{"formula": "tetragonal LiAlSe2", "sg": "I-42d", "xc": "hybrid DFT (HSE06)", "cell volume per atom [Å³/atom]": 23}